La6RhAg5 (space group Cmmm) by r²SCAN → bulk resistivity times mean free path along the axis where the product is largest 19.1 ×10⁻¹⁶ Ω m²
Y6SbAs3Se2 (space group C2/m) by r²SCAN+rVV10 → bulk resistivity times mean free path along the axis where the product is largest 25.3 ×10⁻¹⁶ Ω m²
CaNi2RhB (space group P4/mmm) by r²SCAN → bulk resistivity times mean free path along the axis where the product is largest 66.2 ×10⁻¹⁶ Ω m²
Cu<sub>2</sub>NiSn (space group #59) by r²SCAN → bulk resistivity times mean free path along the axis where the product is largest 11.9 ×10⁻¹⁶ Ω m²
AlGa<sub>2</sub> (space group #65) by r²SCAN → bulk resistivity times mean free path along the axis where the product is largest 6.12 ×10⁻¹⁶ Ω m²
Fe<sub>3</sub>Pt<sub>13</sub> (space group #38) by r²SCAN → bulk resistivity times mean free path along the axis where the product is largest 15.2 ×10⁻¹⁶ Ω m², spin polarisation of the current 51 %
CrIrV<sub>14</sub> (space group #65) by r²SCAN → bulk resistivity times mean free path along the axis where the product is largest 10.6 ×10⁻¹⁶ Ω m², spin polarisation of the current -1 %
Ca2RhIr2 (space group Immm) by r²SCAN → bulk resistivity times mean free path along the axis where the product is largest 160 ×10⁻¹⁶ Ω m²